First-principles data

When CuGeF₆ (P1̄) is calculated with SevenNet-0 (machine-learned potential), the unit-cell volume is 101.7 Å³ and the number of formula units Z is 1. When HfS₂Br₂ (C2/m) is calculated with SCAN+rVV10, the unit-cell volume (Z = 4) is 512.7 Å³ and the volume per atom is 25.63 Å³. When PbGa₂O₄ (Ama2) is calculated with GGA-PBEsol, the conventional cell volume (28 atoms) is 421.4 Å³. When Cd₃Se₂Te (P3m1) is calculated with PET-OMat-S (machine-learned potential), the volume of the unit cell is 191.9 Å³, the number of atoms in the cell is 6 and the volume per atom is 31.99 Å³.